Q: What does DFT (r2SCAN) give for Sc5Au4Tl (#166)?
A: The density is 10.07 g/cm³, the energy above competing phases is 13 meV/atom, the cohesive energy is 4.32 eV/atom and the states at Fermi level is 0.58 per eV per atom.

Q: What does rev-vdW-DF2+U give for KLu2FeO6 (R-3)?
A: The net magnetic moment is 0.3 μB per atom.

Task: estimate the DFT (r2SCAN) result for CaBiO3 (#148).
Answer: sunlight absorbed by an opaque piece 81 %, daylight through a 10 nm film 86 %, width of hyperbolic range 0.48 eV and mean interband ε2 from 800 to 2500 nm 1.4

Q: What does DFT (PBEsol) give for a substitutional Re impurity at the Al site in zincblende AlSb (1 out of 16)?
A: The substitution energy is 3.8 eV.

Q: What does DFT (r2SCAN) give for Nb2O3F3 (R-3m) (remark: metallic, and in good metals electrons carry most of the heat)?
A: The bulk over shear modulus is 2.37, the longitudinal sound speed is 7.93 km/s, the transverse sound speed is 4.12 km/s, the mean sound speed is 4.61 km/s, the Debye temperature is 549 K and the minimum lattice thermal conductivity is 1.4 W/(m K).

Q: What does DFT (r2SCAN) give for Au4InAl (P21/m)?
A: The states at Fermi level with spin-orbit coupling is 0.31 per eV per atom.

Task: estimate the HSE06+BSE result for RbBaP (#216).
Answer: binding energy of the lowest direct exciton 0.370 eV

Task: estimate the DFT (r2SCAN) result for Mg5Ga3 (#65).
Answer: unscreened plasma energy of free electrons 7.02 eV, least unscreened plasma energy over polarisations 6.73 eV, lowest plasmon 12.72 eV, plasmonic quality −ε1/ε2 at 633 nm 0.95, sunlight absorbed by an opaque piece 19 % and daylight through a 10 nm film 13 %

Q: What does DFT (r2SCAN) give for Ba3Pd2Au3 (#189)?
A: The ratio of the second-greatest to the greatest of the three principal plasma energies is 1, the share of sunlight that a flat surface absorbs is 57 %, the transmittance of daylight through a film 10 nm thick is 44 %, the plasmonic quality −ε1/ε2 at 633 nm is 0.00, the reflectance at 633 nm is 40 % and the contrast of the reflectance between polarisations at 633 nm is 16 points.

Q: What does DD-RSH-CAM give for H4PbNCl3 (#146) (external pressure of 12 GPa)?
A: The theoretical band gap is 5.1 eV.

Task: estimate the DFT (r2SCAN) result for CmTeF (#129).
Answer: electrons per atom (filled shells, Cm 6d) 1.6, band centre from the valence band top (filled shells, Cm 6d) -4.00 eV, electrons per atom (filled shells, Cm 5f) 7.1, band centre from the valence band top (filled shells, Cm 5f) -3.58 eV, electrons per atom (filled shells, Te 5s) 1.7 and band centre from the valence band top (filled shells, Te 5s) -10.59 eV

Task: estimate the r²SCAN+D4 result for MgCd4SSe4 (#44).
Answer: mean electronic relative permittivity 5.815 and long-wavelength refractive index (mean over directions) 2.412

Q: What does Boltzmann equation in r²SCAN give for AgMg2AlTe4 (#82) (temperature: 300, grain: 20)?
A: The mean lattice thermal conductivity at 300 K by the Boltzmann equation in r2SCAN is 2.94 W/(m K), the lattice thermal conductivity in its worst direction at 300 K by the Boltzmann equation in r2SCAN is 2.63 W/(m K), the ratio of the best direction's lattice thermal conductivity to the worst's at 300 K by the Boltzmann equation in r2SCAN is 1.18, the mean width of the phonons, as a share of their frequency, at 300 K by the Boltzmann equation in r2SCAN is 1.44 %, the share of the lattice thermal conductivity that is tunnelling between modes at 300 K by the Boltzmann equation in r2SCAN is 2.43 % and the mean lattice thermal conductivity in r2SCAN at 300 K in grains of 20 nm is 0.879 W/(m K).

Q: What does DFT (r2SCAN) give for Sc6NiAl2 (P-62m)?
A: The nearest neighbours (Sc–Ni) is 2.60 Å and the nearest neighbours (Sc–Al) is 2.98 Å.

Task: estimate the DFT (r2SCAN) result for Pd2Pt2Au3 (#12).
Answer: plasma frequency 4.88 eV, rms Fermi velocity 4.89 ×10⁵ m/s, resistivity times mean free path 12.1 ×10⁻¹⁶ Ω m², lowest plasma frequency 4.04 eV, highest plasma frequency 5.60 eV and resistivity times mean free path along best axis 10.5 ×10⁻¹⁶ Ω m²

Task: estimate the r²SCAN+U result for Mn2AsPO7 (#8).
Answer: formation energy -2.1 eV per atom